Computed values

formula  space group  method  result
YRuGeSi  #11  DFT (r2SCAN)  imaginary dielectric function ε_2 (interband only) at 0.5 eV 29; imaginary dielectric function ε_2 (interband only) at 0.75 eV 24; imaginary dielectric function ε_2 (interband only) at 1 eV 16; imaginary dielectric function ε_2 (interband only) at 1.25 eV 16; imaginary dielectric function ε_2 (interband only) at 1.5 eV 16; imaginary dielectric function ε_2 (interband only) at 2 eV 13
BaNi3  #194  DFT (r2SCAN)  imaginary dielectric function ε_2 (interband only) at 0.5 eV 30; imaginary dielectric function ε_2 (interband only) at 0.75 eV 16; imaginary dielectric function ε_2 (interband only) at 1 eV 20; imaginary dielectric function ε_2 (interband only) at 1.25 eV 14; imaginary dielectric function ε_2 (interband only) at 1.5 eV 13; imaginary dielectric function ε_2 (interband only) at 2 eV 15
Sc3Pd2In3  P-62m  DFT (r2SCAN)  imaginary dielectric function ε_2 (interband only) at 3 eV 12; imaginary dielectric function ε_2 (interband only) at 5 eV 8.7
Cr2CoB2  #71  DFT (r2SCAN)  imaginary dielectric function ε_2 (interband only) at 3 eV 18; imaginary dielectric function ε_2 (interband only) at 5 eV 9.0
V4InGeC2  P-6m2  DFT (r2SCAN)  imaginary dielectric function ε_2 (interband only) at 0.5 eV 68; imaginary dielectric function ε_2 (interband only) at 0.75 eV 48; imaginary dielectric function ε_2 (interband only) at 1 eV 35; imaginary dielectric function ε_2 (interband only) at 1.25 eV 21; imaginary dielectric function ε_2 (interband only) at 1.5 eV 19; imaginary dielectric function ε_2 (interband only) at 2 eV 23
V2CoRh  #123  DFT (r2SCAN)  imaginary dielectric function ε_2 (interband only) at 3 eV 23; imaginary dielectric function ε_2 (interband only) at 5 eV 9.0
Ta4C2AsP  P-6m2  DFT (r2SCAN)  imaginary dielectric function ε_2 (interband only) at 0.5 eV 19; imaginary dielectric function ε_2 (interband only) at 0.75 eV 25; imaginary dielectric function ε_2 (interband only) at 1 eV 41; imaginary dielectric function ε_2 (interband only) at 1.25 eV 34; imaginary dielectric function ε_2 (interband only) at 1.5 eV 23; imaginary dielectric function ε_2 (interband only) at 2 eV 20
NbIr2Te6  C2/m  r2SCAN+rVV10  imaginary dielectric function ε_2 (interband only) at 3 eV 14; imaginary dielectric function ε_2 (interband only) at 5 eV 8.2
SrPt2Zn3  P6/mmm  DFT (r2SCAN)  imaginary dielectric function ε_2 (interband only) at 3 eV 7.0; imaginary dielectric function ε_2 (interband only) at 5 eV 5.5
Pd8CuGa2  #71  DFT (r2SCAN)  imaginary dielectric function ε_2 (interband only) at 0.5 eV 89; imaginary dielectric function ε_2 (interband only) at 0.75 eV 59; imaginary dielectric function ε_2 (interband only) at 1 eV 42; imaginary dielectric function ε_2 (interband only) at 1.25 eV 31; imaginary dielectric function ε_2 (interband only) at 1.5 eV 27; imaginary dielectric function ε_2 (interband only) at 2 eV 19
Ba3Au4Ga4  #71  DFT (r2SCAN)  imaginary dielectric function ε_2 (interband only) at 3 eV 5.1; imaginary dielectric function ε_2 (interband only) at 5 eV 6.6
MgHfIr2  #225  DFT (r2SCAN)  imaginary dielectric function ε_2 (interband only) at 3 eV 11; imaginary dielectric function ε_2 (interband only) at 5 eV 14